First-principles data

When SrV2O6 (space group Pnma) is calculated with HSE, the calculated band gap is 4.3 eV.
When SrIr$_3$Zn$_2$ (space group P6/mmm) is calculated with r²SCAN, the states at the Fermi level is 0.87 per eV per atom.
We ran r²SCAN on the (100) surface of Ti2Ga3 (space group P4/m) (21.7 Å film) and found that its mean distance to the nearest neighbour is 2.648 Å, its distance between the film's outermost nuclei is 20.97 Å and its shortest distance between two atoms is 2.571 Å.
When a NiBi$_2$/ZnO(000$\bar{1}$) Schottky junction is calculated with r2SCAN with HSE06 band edges (remark: this method failed its lab check), the electron barrier is 0.96 eV and the hole barrier is 1.54 eV.
When the (112) face of scheelite-type ScVO$_4$ is calculated with r²SCAN, the surface energy is 0.9 J/m².
When TiPt$_2$Zn$_3$ (space group C2/m) is calculated with r²SCAN, the elastic constant (C46) is 3.4 GPa.
We ran r2SCAN+U+rVV10 on TlCuSbBr6 (space group C2) and found that its net moment is 0.0 μB per atom.
We ran HSE on Rb$_2$PbSnBr$_6$ (space group P2$_1$/c) and found that its calculated band gap is 2.2 eV.